Task: estimate the r²SCAN result for tetragonal Ce1 Hf1 O4 in I4_1/a, no. 88.
Answer: cell volume (24 atoms) 298.8 Å³

Task: estimate the GGA-PBEsol result for hexagonal Ti5 Zr1 in P-6m2, no. 187.
Answer: cell volume 106.0 Å³ and number of formula units Z 1

Task: estimate the r²SCAN result for orthorhombic Ga1 Mn13 Pd7 in Imm2, no. 44.
Answer: cell volume (42 atoms) 618.2 Å³ and volume per atom 14.72 Å³

Q: What does HISS give for orthorhombic Ag5 Mn1 in Cmmm, no. 65?
A: The cell volume (Z = 2) is 213.1 Å³ and the volume per atom is 17.76 Å³.